First-principles data

1. Ba4P2O in Cmce, electrons: r2SCAN with spin–orbit coupling maximum PF/τ at 300 K 3.6 ×10¹⁰ W/(m K² s), maximum PF/τ at 600 K 9.1 ×10¹⁰ W/(m K² s)
2. Cs5PTe in P4/mmm, #123: r2SCAN+rVV10 mean Bader effective charge QB of Cs 0.67 e, mean Bader effective charge QB of P -1.86 e, mean Bader effective charge QB of Te -1.47 e